Simulation summary

PBEsol+DMFT predicts that a neutral Te-on-P antisite in CoPTe (space group Pmn21) (24-atom cell) has a largest paramagnetic-state d-shell local moment at long times of 0.133 Bohr magnetons and a maximum instantaneous local moment of a d shell of 1.330 Bohr magnetons.
r2SCAN+D3(BJ)-ATM gives a freestanding sheet of Sn4GeS4Se6 (space group Cm) (2 layers) an energy of cleavage of 0.25 J/m2.
DFT (r2SCAN) gives SrAg4Au2 (space group Cmmm) a bulk resistivity times mean free path along the axis where the product is largest of 17.3 ×10⁻¹⁶ Ω m².
HSE12s predicts that B2 MoW (space group Pm-3m) has a volume of 15.5 Å^3/atom.